In2AlSb2As (Cm) by DFT (PBEsol) → unit cell volume 365.9 Å³, number of atoms in the cell 12
Zr2RuRh (Fm-3m) by PET-OMat-S (machine-learned potential) → unit cell volume (16 atoms) 282.5 Å³, volume per atom 17.66 Å³
Ba7CaPb8O24 (Pm-3m) by SevenNet-l3i5+D3(BJ) (machine-learned potential) → unit cell volume (40 atoms) 642.3 Å³
Sr2ZnN2 (I4/mmm) by DFT (PBEsol) → volume of the unit cell 186.1 Å³, number of formula units Z 2
zirconium(IV) chloride (P2/c) by PBE+D3(BJ) → volume of the conventional unit cell 272.4 Å³, number of formula units Z 2
TiTaMo3 (Fmm2) by DFT (r2SCAN) → unit cell volume 322.9 Å³, number of formula units Z 4
Mg2RuSn (P63/mmc) by DFT (PBEsol) → cell volume V 152.5 Å³, number of atoms in the cell 8
CuAuClI (Pmm2) by PBE+U → volume of the conventional unit cell (Z = 1) 110.9 Å³, volume per atom 27.73 Å³
Ag2InScF6 (Fm-3m) by PET-MAD-S 1.6 (machine-learned potential) → volume of the unit cell (40 atoms) 640.1 Å³
calcium metatantalate (P-31m) by DFT (LDA) → conventional cell volume (9 atoms) 114.2 Å³
Sc5Sb4S (Immm) by DFT (PBEsol) → conventional cell volume 460.3 Å³, number of formula units Z 2
Ca3(BO3)As (P63/mmc) by r2SCAN+rVV10 → volume of the unit cell 267.0 Å³, number of atoms in the cell 16